r2SCAN gives TlAuS2 (space group Imma) a volume of the conventional unit cell (Z = 4) of 370.1 Å³.

PBEsol predicts that KAgGa2S4 (space group I-42m) has a volume of the conventional unit cell of 372.2 Å³ and a number of atoms in the cell of 16.